DFT results

Formula  Space group  Case  Method  Remark  top zone-centre optical mode [cm⁻¹]
MgZn2O3  I4/mmm, No. 139  uniaxial [001] strain of -2.25%  PBEsol  without LO-TO splitting  540